DFT results

Neutral B at an interstitial site in Al8Cu2MoW (P312, no. 149) (36-atom cell, from the pure elements) was studied in TM (remark: doubtful: it includes the strain energy of another functional's geometry), where its formation energy equals 0.4 eV.
A neutral Sr vacancy defect in PdMg2Sr (Cmcm, no. 63) (32-atom cell, from the pure elements) was studied in BEEF-vdW (remark: doubtful: it includes the strain energy of another functional's geometry), where its formation energy equals 2.0 eV.
A neutral Se vacancy defect (site 3 of 3) in Zn5HgSe3Te3 (P3m1, no. 156) (36-atom cell, from the pure elements) was studied in BEEF-vdW (remark: doubtful: it includes the strain energy of another functional's geometry), where its formation energy equals 1.0 eV.
Within SOGGA, neutral H at an interstitial site in NiZr3Hf3Sb2 (P31m, no. 157) (27-atom cell, from the pure elements) (remark: doubtful: it includes the strain energy of another functional's geometry) is found to have a formation energy of -0.7 eV.
Within DFT (PBEsol), a neutral Ga-on-Zn antisite (14-fold site) in Pd4Zn2GaSn (P4/mmm) (32-atom cell, from the pure elements) is found to have a formation energy of 0.1 eV.
Within vdW-DF-cx, a neutral Te vacancy defect (site 2 of 4) in ZnCd4STe4 (Cm, no. 8) (30-atom cell, from the pure elements) (remark: doubtful: it includes the strain energy of another functional's geometry) is found to have a formation energy of 2.4 eV.
A neutral Fe vacancy defect in Fe8Mn3Si5 (Pm-3m, no. 221) (Fe-rich) was studied in r2SCAN meta-GGA, where its formation energy equals 0.7 eV.
Within r2SCAN meta-GGA, a neutral S interstitial in Pt3SeS3Te2 (P3m1, no. 156) (36-atom cell, from the pure elements) (remark: doubtful: it includes the strain energy of another functional's geometry) is found to have a formation energy of 1.6 eV.
Within DFT-LDA, a neutral K vacancy defect in InNaK2P2 (C2/c, no. 15) (24-atom cell, from the pure elements) (remark: doubtful: it includes the strain energy of another functional's geometry) is found to have a formation energy of 2.0 eV.
Within r2SCAN+D3(BJ)-ATM, a neutral S vacancy (3-fold site) in CuSbS2 (P-1) (32-atom cell, from the pure elements) is found to have a formation energy of 2.2 eV.
A neutral Ba interstitial in Ba5Ga5Sn (P-6m2) (33-atom cell, from the pure elements) was studied in r2SCAN meta-GGA, where its formation energy equals 2.2 eV.
A neutral Ge vacancy defect (site 3 of 9) in ordered Sn0.25Ge0.5625Si0.1875 (P1, no. 1) (32-atom cell, from the pure elements) was studied in SG4 (remark: doubtful: it includes the strain energy of another functional's geometry), where its formation energy equals 1.4 eV.
A neutral Nb-on-Pt antisite in Nb6WPt (I4/mmm) (32-atom cell, from the pure elements) was studied in WC (remark: doubtful: it includes the strain energy of another functional's geometry), where its formation energy equals 0.6 eV.
Within HSE06 hybrid DFT, a neutral Rh-on-Ir antisite in IrRh3 (Pmmm) (32-atom cell, Ir-rich) (remark: doubtful: it includes the strain energy of another functional's geometry) is found to have a formation energy of 0.1 eV.
A neutral S vacancy defect in HfS2 (R-3m, no. 166) (site 6c at 0 0 0.21, S-rich) was studied in r2SCAN+rVV10, where its formation energy equals 4.0 eV.
A neutral Ta vacancy defect in Nb7TaLi8O24 (R3, no. 146) (Ta-rich) was studied in r2SCAN meta-GGA, where its formation energy equals 14.6 eV.
A neutral Ba vacancy defect in Ba3Ge2B6O16 (P-1, no. 2) (site 1a at 0 0 0, Ba-rich) was studied in r2SCAN meta-GGA, where its formation energy equals 10.7 eV.
Neutral N at an interstitial site in Al3Cu2NiIr2 (Cmm2, no. 35) (32-atom cell, from the pure elements) was studied in r2SCAN meta-GGA, where its formation energy equals 1.4 eV.
A neutral Pd vacancy (site 3 of 3) in Ca2Pd4Ge3Si (P-4m2) (30-atom cell, from the pure elements) was studied in HSE06 hybrid DFT (remark: doubtful: it includes the strain energy of another functional's geometry), where its formation energy equals 1.7 eV.
A neutral C vacancy defect in GaSc4C2Sb (P-6m2, no. 187) (32-atom cell, from the pure elements) was studied in r2SCAN+SOC (remark: doubtful: it includes the strain energy of another functional's geometry), where its formation energy equals 2.0 eV.
A neutral Se vacancy defect in ordered MgSe0.8S0.2 (Immm, no. 71) (site 4j at 0.5 0 0.3, Se-rich) was studied in r2SCAN meta-GGA, where its formation energy equals 4.4 eV.
Within DFT-LDA, neutral antisite B on the As sublattice in GaBPAs (R3m, no. 160) (under -1.2% of biaxial strain in the (0001) plane (on the ordered crystal's own axes), 28-atom cell, from the pure elements) is found to have a formation energy of 2.5 eV.
Within r2SCAN+rVV10, a neutral Cd vacancy defect in GaCdSbS (R3m, no. 160) (Cd-rich) is found to have a formation energy of 1.9 eV.
A neutral Si vacancy in V2SiC (P63/mmc) (Si-rich) was studied in r2SCAN meta-GGA, where its formation energy equals 1.2 eV.